We ran DFT (r2SCAN) on Pd2Pb3 (#194) and found that its formation energy from the elements is -0.3 eV atom⁻¹.
We ran DFT (r2SCAN) on Ca2Pd2GaAl (Ibam) and found that its width of the photon-energy range with hyperbolic dispersion is 0.00 eV and its interband ε_2 averaged over 800–2500 nm is 30.
We ran DFT (r2SCAN) on Ba2LaF8 (#71) and found that its La–F nearest-neighbor distance is 2.37 Å, its Ba–F nearest-neighbor distance is 2.68 Å and its nearest-neighbour spacing d(F–F) is 2.70 Å.
We ran DFT (r2SCAN) on LaTiNi2Ge2 (#164) and found that its elastic modulus c11 is 237 GPa, its elastic modulus c12 is 93.7 GPa, its elastic modulus c13 is 68.1 GPa, its elastic modulus c33 is 173 GPa, its elastic modulus c44 is 59.2 GPa and its elastic modulus c14 is 20.3 GPa.
When BaSeO3 (#11) is calculated with r2SCAN+SOC, the r2SCAN band gap with spin-orbit coupling is 4.36 eV.
When CuV3O8 (#8) is calculated with DFT (r2SCAN), the Cu atomic magnetic moment μ(Cu) is 0.32 μB.
We ran DFT (r2SCAN) on MnCo2 (I4/mmm) and found that its Bader volume averaged over Mn sites is 11.1 Å³ and its Bader volume averaged over Co sites is 12.1 Å³.
When U3N5 (#14) is calculated with DFT (r2SCAN), the largest site-resolved magnetic moment is 0.92 μB, the magnetisation μ_0M is 0.31 T and the ferromagnetic stabilization energy relative to the lowest competing magnetic order is 4 meV per magnetic atom.